[r2SCAN-L] trigonal Al2 Mo4 Nb3 (space group P-3m1): unit-cell volume (Z = 1) = 148.0 Å³
[MACE-MPA-0 (machine-learned potential)] tetragonal Au1 Zr1 (space group P4/nmm): unit cell volume = 79.40 Å³, number of formula units Z = 2
[WC] hexagonal titanium carbide (TiC) (space group P63/mmc): conventional cell volume = 47.38 Å³, number of atoms in the cell = 4
[DFT (r2SCAN)] Rb3TaO4 (space group I-42m): volume of the conventional unit cell (Z = 2) = 365.6 Å³, volume per atom = 22.85 Å³
[DFT (r2SCAN)] LiTaO2 (space group P63/mmc): unit cell volume (Z = 2) = 75.84 Å³
[DFT-LDA] trigonal La1 Lu1 O6 Sc2 (space group P3m1): unit-cell volume = 122.4 Å³, number of atoms in the cell = 10
[PET-OMAD-S (machine-learned potential)] alpha-zinc pyrovanadate (space group C2/c): cell volume V = 585.6 Å³, number of formula units Z = 4, volume per atom = 13.31 Å³
[SCAN] Zr3InN (space group Pm-3m): unit cell volume = 90.78 Å³, number of formula units Z = 1, volume per atom = 18.16 Å³
[DFT (r2SCAN)] tetragonal Au5 Ga3 (space group P4/mmm): conventional cell volume = 138.7 Å³, number of formula units Z = 1
[r2SCAN+rVV10] hexagonal molybdenum tribromide (MoBr3) (space group P-62m): unit-cell volume (8 atoms) = 227.0 Å³, volume per atom = 28.38 Å³
[DFT (PBE)] GaBiO4 (space group P3121): unit cell volume = 304.7 Å³, number of atoms in the cell = 18
[BLYP] hexagonal C2 Sc1 W1 (space group P63/mmc): conventional cell volume (8 atoms) = 92.75 Å³, volume per atom = 11.59 Å³